Task: estimate the r²SCAN result for SrAgAs (space group P6_3/mmc, hexagonal).
Answer: mean phonon frequency ⟨ω⟩ for Sr atoms 104 cm⁻¹, mean phonon frequency ⟨ω⟩ for Ag atoms 95 cm⁻¹ and mean phonon frequency ⟨ω⟩ for As atoms 137 cm⁻¹

Q: What does r²SCAN give for the double perovskite NaPr2IrO6 (010) surface (O termination above O and Pr) (remark: 4f levels left out)?
A: The mean in-plane tensile surface stress is 0.8 N/m.

Q: What does r²SCAN+U give for epsilon-titanium monoxide?
A: The E_f is -2.6 eV/atom.
In experiments on TiO (phase not stated), the formation enthalpy is -519.7 kJ/mol (298 K).

Q: What does r²SCAN give for AgAlGe2O6 (space group C2/c, monoclinic) (300 K)?
A: The lattice thermal conductivity is 1.6 W/(m K), the kL (no isotope scattering) is 1.6 W/(m K), the lattice thermal conductivity at a grain size of 100 nm is 1.5 W/(m K), the lattice contribution to the thermal diffusivity is 0.74 mm²/s, the constant-volume volumetric heat capacity ρc_v is 2.19 MJ/(m³ K) and the heat-capacity-weighted anharmonic phonon linewidth as a percentage of frequency is 4.3.

Q: What does r²SCAN + SOC give for CuIn2PS2 (space group I-4m2, tetragonal) (remark: The undoped crystal's own electrons and holes change the coefficient by 10 μV/K or more up to 10¹⁸ per cm³ at 300 K, up to 10¹⁹ at 600 K and up to 10²⁰ at 900 K, and the second set's often at heavier doping and lower temperature too. Those values, of which some even have their sign reversed, hang on the gap, and on giving electrons and holes the same relaxation time. r2SCAN usually makes a gap too narrow. HSE06 gives these bands a gap of 0.97 eV)?
A: The undoped a-axis Seebeck coefficient at room temperature is -276 μV K⁻¹, the undoped a-axis Seebeck coefficient at 600 K is -138 μV K⁻¹, the undoped a-axis Seebeck coefficient at 900 K is -99 μV K⁻¹, the intrinsic Scc(600 K) is -169 μV K⁻¹ and the intrinsic Scc(900 K) is -138 μV K⁻¹.

Task: estimate the r²SCAN+rVV10 result for PrHoH2Br4 (space group P-6m2, hexagonal).
Answer: volume 23 Å³ per atom

Task: estimate the HSE result for the Li5CuO4 (100) surface (space group P-1, triclinic) (13.2 Å thick film).
Answer: surface ionization potential (IP) 5.4 eV

Q: What does r²SCAN give for SrNiAgGe2 (space group I-4m2, tetragonal)?
A: The free-carrier plasma energy without interband screening is 5.01 eV, the lowest bare plasma energy over all polarisations is 4.66 eV, the lowest-energy plasmon is 13.54 eV, the solar absorptance of an opaque sample is 45 %, the VLT (10 nm film) is 38 % and the bandwidth of hyperbolic dispersion is 0.00 eV.

Task: estimate the r²SCAN+rVV10 result for TaWSe4 (space group Pm, monoclinic).
Answer: G-modulus 34.8 GPa, E-modulus 84.7 GPa, Poisson's ratio 0.22, D_calc 8.84 g/cc, bulk modulus (K) 38.9 GPa and universal anisotropic index 4.4
In experiments on W0.50Ta0.50Se2 (alloy, CdCl2 type, R-3m), the density is 8.999 g/cm³ (powder, X-ray density).

Q: What does PBEsol+DMFT at 600 K with a fixed double counting give for chromium diselenide (space group P-3m1, trigonal)?
A: The magnetic-ion contribution to the states at the poorer edge of the DMFT gap (0 if there is no gap or a wide band sets it) is 0.00 %.

Task: estimate the r²SCAN result for Sn3Ge2 (space group P-3).
Answer: volume 30 Å³ per atom

Task: estimate the HSE06 + SOC result for free carriers (electrons) in AlGeTe (space group R-3m, rhombohedral).
Answer: maximum power factor per unit relaxation time (PF/τ) at room temperature 13 ×10¹⁰ W/(m K² s), maximum power factor per unit relaxation time (PF/τ) at 600 K 37 ×10¹⁰ W/(m K² s) and maximum power factor per unit relaxation time (PF/τ) at 900 K 70 ×10¹⁰ W/(m K² s)

Task: estimate the r²SCAN result for Ag2RhO2F (space group P-3m1, trigonal) (remark: doubtful).
Answer: hole conductivity effective mass (directional harmonic mean) 0.769 m_e

Q: What does GGA-PBEsol give for Si3C (space group Imm2, orthorhombic) (fixed Ge3C cell) (remark: without LO-TO splitting)?
A: The highest optical phonon frequency at Γ is 570 cm⁻¹.

Task: estimate the r²SCAN+rVV10 with HSE06 band edges result for a Ta2Te3(20-1) contact on SrCO3(101) (remark: this method failed a lab check: a barrier's change between two metals on one substrate).
Answer: n-type Schottky barrier 4.22 eV and p-type Schottky barrier 2.18 eV

Task: estimate the band alignment in G0W0 (on r²SCAN's bands) result for the Ti3GeO8 (101) surface (space group C222, orthorhombic).
Answer: E_vac − E_VBM (G0W0, lowest-energy surface) 8.39 eV and electron affinity χ of the lowest-energy surface from G_0W_0 4.20 eV

Q: What does SCAN give for TaWNiAl5 (space group Pmm2, orthorhombic)?
A: The average DOS within approximately ±0.2 eV of the Fermi level is 0.450 states/eV per atom.

Task: estimate the r²SCAN result for L21 Cu2MnSn.
Answer: G-modulus 30 GPa and E-modulus 83 GPa

Task: estimate the PET-OMAD-S (machine-learned potential) result for Y6P2Sb3As (space group Cm, monoclinic).
Answer: K0 73 GPa

Q: What does r²SCAN give for the (113) surface of Sc3CuAl7Ge (space group Pmmm)?
A: The E_surf is 1.4 J/m^2.

Q: What does r²SCAN+U give for Mg2NiO3 (space group Immm, orthorhombic)?
A: The m*h,a is 0.84 m_e, the c-axis hole effective mass is 3.6 m_e and the effective mass of holes in the b direction is 12 m_e.

Q: What does r²SCAN give for sulvanite-type copper niobium selenide?
A: The maximum longitudinal piezoelectric stress coefficient is 0.13 C/m², the longitudinal d_max is 3.2 pC/N, the maximum piezoelectric strain constant in shear is 5.6 pC/N, the magnitude of the hydrostatic piezoelectric coefficient dh is 0.0 pC/N, the maximum longitudinal piezoelectric voltage coefficient is 49.6 mV m/N and the max. thickness-mode k² is 0.4 %.

Q: What does r²SCAN+rVV10 give for F-43m AlAs(100) on I-42d ZnGeAs2(100), fit 3?
A: The closest approach of atoms across the junction is 2.40 Å.

Q: What does r²SCAN+rVV10 give for La5As4S (space group Immm, orthorhombic)?
A: The minimum lanthanum–arsenic bond distance d_min is 3.03 Å and the minimum lanthanum–sulfur bond distance d_min is 3.06 Å.

Q: What does r²SCAN give for Y5Ru2Rh (space group I4/mcm, tetragonal)?
A: The Bader partial charge averaged over Y sites is 1.39 e, the Bader partial charge averaged over Ru sites is -2.11 e and the Bader partial charge averaged over Rh sites is -2.74 e.

Q: What does r²SCAN+rVV10 give for K2SbBr5 (space group C2)?
A: The D_calc is 3.09 g/cc.

Q: What does r²SCAN+rVV10 give for Tl2NpSnS4 (space group P2/m, monoclinic)?
A: The m*_DOS (electrons) is 5.9 m_e, the conduction band effective density of states Nc at room temperature is 3.6e+20 cm^-3, the splitting between the lowest CB and the next like-spin CB is 0.07 eV, the hole eff. mass is 0.39 m_e, the hole density-of-states effective mass is 0.46 m_e and the Nv at room temperature is 7.9e+18 cm^-3.

Q: What does r²SCAN give for the As4Te4 (011) surface (space group P2_1/c, monoclinic)?
A: The E_surf is 0.1 J/m^2.

Task: estimate the r²SCAN+rVV10 result for CsSrVSe4 (space group P2_1/m, monoclinic).
Answer: EFG tensor eigenvalue Vzz for Cs 4.14 ×10²¹ V/m², Cs-site field-gradient asymmetry parameter 0.17, magnitude of the Cs quadrupole coupling constant 0.343 MHz, highest NQR transition frequency for Cs 0.073 MHz, EFG tensor eigenvalue Vzz for Sr 4.05 ×10²¹ V/m² and Sr-site field-gradient asymmetry parameter 0.72

Q: What does r²SCAN give for Sc4SnAsSe2 (space group P2/m, monoclinic)?
A: The EFG tensor eigenvalue Vzz for Sn is 3.63 ×10²¹ V/m², the Sn-site field-gradient asymmetry parameter is 0.15, the EFG tensor eigenvalue Vzz for As is 0.77 ×10²¹ V/m², the As-site field-gradient asymmetry parameter is 0.39, the magnitude of the As quadrupole coupling constant is 5.76 MHz and the highest NQR transition frequency for As is 2.95 MHz.

Task: estimate the r²SCAN result for ScMgAu4 (space group C2/m).
Answer: reflectivity for light of wavelength 450 nm 43 %, reflectivity for light of wavelength 550 nm 49 %, reflectivity for light of wavelength 633 nm 55 % and reflectivity for light of wavelength 650 nm 56 %

Task: estimate the an optimally tuned hybrid (PBE-based, with a spin-orbit correction) result for HgZn2BeTe4 (space group I-42m).
Answer: theoretical direct–fundamental bandgap difference (optimally tuned hybrid functional) 0.00 eV